Compound  Space group  Functional  Closest C–H contact distance [Å]  Closest C–P contact distance [Å]  Closest P–Se contact distance [Å]  Closest Se–I contact distance [Å]  NN I–I separation [Å]
C14H32I4P2Se2  P-1, No. 2  r2SCAN+rVV10  1.09  1.83  2.17  2.78  2.92